First-principles data

r²SCAN+rVV10 with HSE06 band edges run on ThO2(110)/ZnSe(110) heterointerface finished: valence band lineup (ThO2 measured from ZnSe) = -2.33 eV, conduction band lineup (ThO2 measured from ZnSe) = 1.36 eV
r²SCAN run on Ti3VPd intermetallic [Ima2] finished: net spin moment = 0.02 μ_B/atom
LDA run on AsSeF [P2_1] finished: average electron effective mass = 0.45 mₑ
r²SCAN+rVV10 run on Ba2NiPt intermetallic [R3m] finished: shear elastic modulus = 6.9 GPa, Young's modulus of elasticity = 19.0 GPa, Poisson coefficient = 0.37, volumetric mass density = 6.39 g/cm3, bulk modulus = 21.2 GPa, universal anisotropy index A^U = 28
r²SCAN with HSE06 band edges run on TiSn7O16 [Immm], Nd on Sn's site, site 4i at 0 0 0.25 (remark: further charges may be stable) finished: emission linewidth at 300 K for electron capture by the 0 charge state = 0.61 eV
r²SCAN run on La6Pd13Zn4 intermetallic [Im-3m] finished: volumetric mass density = 8.98 g/cm3, decomposition energy ΔEd (compound minus competing phases) = -23 meV per atom, cohesive energy = 4.42 eV/atom, total DOS at the Fermi energy = 0.39 per eV per atom
r²SCAN with spin–orbit coupling run on AgMn(IO3)4 [P-1] finished: magnetic anisotropy energy density = 0.53 MJ/m³, magnetocrystalline energy = 0.85 meV per magnetic atom
HSE run on TmRbP4O12 [P2_1/c], substitutional Ba on the Rb site (BaRb) (remark: 4f levels left out) finished: (+/-) CTL above the VBM = 5.76 eV, (+/-) CTL below the CBM = 1.82 eV
MS-B86bl run on Ta2AlRh5 intermetallic [P4/mmm], pair in the far arrangement finished: average DOS within approximately ±0.4 eV of the Fermi level = 0.354 states/eV per atom
r²SCAN run on Ru5Ge (ruthenium germanide) [P2/m], uniaxial strain ε = +1% along [010] finished: distance from germanium to the furthest atom in its first coordination sphere = 2.768 Å, ⟨ε⊥⟩ = -0.347 %
r²SCAN run on N3H12Ga2P3O12 [C2/c] finished: average electron effective mass = 0.49 mₑ
r²SCAN run on Ca3Au4Bi intermetallic [R-3m] finished: mean Bader atomic volume of calcium = 13.3 Å³, mean Bader atomic volume of gold = 29.8 Å³, mean Bader atomic volume of bismuth = 29.2 Å³
r²SCAN+rVV10 run on (110)-oriented SnAg2Te2S surface [Cmc2_1], terminated by SnTeS over Ag, from the bulk band edges finished: E_vac − E_VBM = 5.22 eV
r²SCAN+U run on Fr2RbFeF6 (francium rubidium iron fluoride) [Fm-3m] finished: opposite-spin valence band edge below the VBM = 0.98 eV, spin splitting between the conduction band edges = 2.11 eV
r²SCAN+rVV10 run on C10H13BrN2O4 [P2_1] finished: N 2p orbital occupancy per atom = 2.8, DOS-weighted average of E − E_VBM over occupied N 2p states = -7.72 eV, Br 4p orbital occupancy per atom = 5.7, DOS-weighted average of E − E_VBM over occupied Br 4p states = -0.37 eV
r²SCAN+rVV10 run on Y6AuSb2 (yttrium gold antimonide) [P-62m] finished: total spin magnetization with SOC = 5.05 μB per formula unit